| compound | space group | theory | electron DOS effective mass [m_0] | CB effective density of states at 300 K [cm⁻³] | energy separation between the two lowest conduction bands [eV] | hole effective mass m_p* [m_0] | valence band DOS mass [m_0] | effective density of states for holes at T = 300 K [cm⁻³] |
|---|---|---|---|---|---|---|---|---|
| orthorhombic Li2CuBrCl2 | Cmc21, no. 36 | r2SCAN | 0.43 | 7e+18 | 1.65 | 14 | 23 | 2.8e+21 |